DFT results

## Sn<sub>2</sub>GaAg (P4/mmm)
r2SCAN+rVV10+SOC results
unit-cell volume (4 atoms): 87.55 Å³

## YSc2N3 (Immm)
MACE-MPA-0 (machine-learned potential) results
unit cell volume (Z = 2): 152.4 Å³
volume per atom: 12.70 Å³